Q: What does WC give for AgCuAl4 (space group P4/mmm)?
A: The mean density of states in a window of roughly ±0.2 eV centred on E$_F$ is 0.259 states/eV per atom.

Q: What does DFT-HSE06 give for Ca$_2$Rh (111) (space group Fm$\bar{3}$m, No. 225) (11.8 Å film)?
A: The mean density of states in a window of roughly ±0.2 eV centred on E$_F$ is 0.700 states/eV per atom.

Task: estimate the BLYP result for LaRuGe$_3$ (space group I4mm, No. 107).
Answer: mean density of states in a window of roughly ±0.2 eV centred on E$_F$ 0.409 states/eV per atom

Q: What does DFT-HSE06 give for Pd6AuPt (space group P4/mmm)?
A: The mean density of states in a window of roughly ±0.2 eV centred on E$_F$ is 1.005 states/eV per atom.

Task: estimate the r2SCAN-L result for Ni3ZnC (space group Pm-3m) (+1.6% biaxial strain in the (001) plane, other dimensions held).
Answer: mean density of states in a window of roughly ±0.2 eV centred on E$_F$ 0.972 states/eV per atom, strain energy 7.748 meV/atom and mean in-plane stress σ$_∥$ (positive = tensile) 7.019 GPa

Q: What does DFT-r2SCAN give for Pd$_2$Ag$_2$Al (space group I4/mmm, No. 139) (+4.5% shear strain between [100] and [001])?
A: The mean density of states in a window of roughly ±0.2 eV centred on E$_F$ is 0.252 states/eV per atom, the strain energy is 5.902 meV/atom and the τ is 2.762 GPa.

Task: estimate the revTPSS result for SrCu3Si2 (space group P6/mmm).
Answer: mean density of states in a window of roughly ±0.2 eV centred on E$_F$ 0.373 states/eV per atom

Q: What does DFT (LDA) give for SrCd$_2$Bi$_2$ (space group P$\bar{3}$m1, No. 164)?
A: The mean density of states in a window of roughly ±0.2 eV centred on E$_F$ is 0.057 states/eV per atom.

Task: estimate the r2SCAN+D3(BJ) result for BaCaSr4In2O2 (space group I4/mmm) (+1.12% shear strain between [001] and [100]).
Answer: mean density of states in a window of roughly ±0.2 eV centred on E$_F$ 0.735 states/eV per atom, strain energy 0.386 meV/atom and τ 0.403 GPa

Task: estimate the WC result for NiSi2 (space group Fm-3m) (+1% biaxial strain in the (001) plane).
Answer: mean density of states in a window of roughly ±0.2 eV centred on E$_F$ 0.297 states/eV per atom and Fermi-surface average of v$_F$ 6.588 10⁵ m/s

Q: What does DFT (LDA) give for NiAu3 (space group P4/mmm)?
A: The mean density of states in a window of roughly ±0.2 eV centred on E$_F$ is 0.546 states/eV per atom and the Fermi-surface average of v$_F$ is 5.358 10⁵ m/s.

Q: What does DFT-HSE06 give for FeCoNi$_2$ (space group P4/mmm, No. 123)?
A: The mean density of states in a window of roughly ±0.2 eV centred on E$_F$ is 0.311 states/eV per atom, the spin polarization near the Fermi level is -49.43 % and the maximum local spin moment is 3.376 μB.